[PBEsol+DMFT] TiGeTe (space group P4/nmm): electronic heat capacity coefficient γ = 1.590 mJ/(mol K²)
[r²SCAN] Ni9Mg2P3 (space group C2/c, no. 15): energy above hull = 31 meV/atom, cohesive energy = 4.43 eV/atom, states at Fermi level = 0.54 per eV per atom, unenhanced Sommerfeld coefficient = 17.9 mJ/(mol K²), density = 6.96 g/cm³